Crystal & Symmetry & Theory & Highest polar longitudinal frequency [cm-1] & experiment \\
\hline
cubic barium chloride & Fm3̄m, #225 & r²SCAN and r²SCAN+rVV10 & 210 & - \\
I₆O₁₈Rb₂Zr & R3̄, #148 & r2SCAN meta-GGA & 833 & - \\
B₂BaO₅Zn & C2, #5 & r2SCAN meta-GGA & 1472 & - \\
GeLi₂O₅V & P4/nmm, #129 & r²SCAN+U and HSE06 & 994 & - \\
CuSbAsO6 & C2/c & r²SCAN and HSE06 & 752 & - \\
Ta2O5 & C2/m & r²SCAN and r²SCAN+rVV10 & 1016 & - \\
LT-magnesium nickel hydride & - & r2SCAN meta-GGA & 1813 & - \\
FeLaO₆SnZn & Pc, #7 & r²SCAN+U and HSE06 & 763 & - \\
YCrO4 & I41/a & r²SCAN+U and HSE06 & 918 & - \\
BH₆Li₂N & R3̄, #148 & r2SCAN meta-GGA & 3490 & - \\
pyrochlore dysprosium ruthenate & - & PBEsol+U & 690 & - \\
CuF₆Ga & R3̄, #148 & r²SCAN and HSE06 & 650 & - \\
Ba₆S₈Zr & Fm3̄m, #225 & r²SCAN and r²SCAN+rVV10 & 285 & - \\
ClNdTe & P4/nmm, #129 & r²SCAN and r²SCAN+rVV10 & 249 & - \\
Ag₃BO₃ (silver orthoborate) & R3̄c, #167 & r2SCAN meta-GGA & 1289 & - \\
IrO₆SnSr₂ & P2₁/c, #14 & r²SCAN and HSE06 & 739 & - \\
Ag₂BeGeO₄ & I4̄, #82 & r2SCAN meta-GGA & 849 & - \\
Ca₂Nb₂O₇ (calcium pyroniobate) & Cmc2₁, #36 & r2SCAN meta-GGA & 900 & - \\
KLiO₂Zn & C2/m, #12 & r2SCAN meta-GGA & 648 & - \\
Cr₂O₈Ti & C2/c, #15 & r²SCAN and r²SCAN+rVV10 & 1104 & - \\
CaFeO₇P₂ & P1̄, #2 & r²SCAN+U and HSE06 & 1234 & - \\
B₂F₁₀HNd & P2₁/m, #11 & r2SCAN meta-GGA & 3339 & - \\
O₈Sc₂V₃ & P1̄, #2 & PBEsol+U & 770 & - \\
CuAu-I ordered InGaAs2 & P-4m2 & r²SCAN and r²SCAN+rVV10 & 265 & Ga0.5In0.5As (alloy, F-43m): zone-centre LO phonon 33.8 meV (film, 300 K, GaAs-like mode, infrared reflection) \\
AuPb₄Rb₃ & Pmmn, #59 & r2SCAN meta-GGA & 127 & - \\
Mn2VSbO6 & P21/c & r²SCAN+U and HSE06 & 751 & - \\
CaS₇Y₄ & Cm, #8 & r2SCAN meta-GGA & 363 & - \\